Q: What does r2SCAN give for Ca2ZrTiSi2O10 (space group P-1)?
A: The C45 is 13.6 GPa, the C46 is 11.8 GPa and the C56 is 9.4 GPa.